DFT results

When Ga4 Hf1 Rh1 in Cmcm is calculated with DFT-r2SCAN, the volume per atom is 16 Å³/atom.